First-principles data

| Crystal | Space group | Theory | Result |
|---|---|---|---|
| Ca5Au4Ge | P4/mmm | r2SCAN | reflectance (450 nm) 44 %; reflectance (550 nm) 47 %; reflectance (633 nm) 76 %; reflectance (650 nm) 78 % |
| YPd2Zn3 | P6/mmm | OFR2 | density of states within about 0.2 eV of the Fermi level 0.548 states/eV per atom |